Computed values

rhombohedral ordered CsMg$_{0.5}$Zn$_{0.5}$F$_{3}$ in R$\bar{3}$m was studied in DFT-HSE06, where its theoretical min. direct gap equals 7.73 eV and its theoretical band gap with SOC equals 7.67 eV.
C8H9CoNO6 in P-1 was studied in DFT-HSE06, where its theoretical min. direct gap equals 3.70 eV.